Computed values

With Eliashberg theory (on r2SCAN's linear response, with PBEsol's spin-orbit correction), we obtain for ThWSi2 (Pnma, no. 62) a product of λ and the phonons' mean square energy in r2SCAN, with any correction for spin-orbit coupling of 297 meV² and a logarithmic mean energy of the phonons that couple of 12.5 meV.